InAgNiMg (F-43m, #216) was studied in r2SCAN, where its calculated VBM–CBM gap equals 0.00 eV. Within HSE06, a substitutionally disordered alloy of CuAl0.25Ga0.75S2 (I-42d, #122) is found to have a calculated VBM–CBM gap of 2.34 eV. Within HSE06, PdNaF6 (R-3, #148) is found to have a calculated VBM–CBM gap of 1.13 eV. Within r²SCAN+U, WCrO5 (P4/n, #85) is found to have a calculated VBM–CBM gap of 1.29 eV. Within HSE12s, Au2MgSiS2Se2 (C2, #5) (remark: doubtful: it relaxed to a cell whose proportions differ from the given one's by over 8%) is found to have a calculated VBM–CBM gap of 3.24 eV. CaCo2RhSi2 (Imma) was studied in r2SCAN, where its calculated VBM–CBM gap equals 0.00 eV. Ru2Ti (Fd-3m, #227) was studied in HISS+SOC, where its calculated VBM–CBM gap equals 0.00 eV. Within HSE06, AcOF (F-43m) is found to have a calculated VBM–CBM gap of 5.72 eV.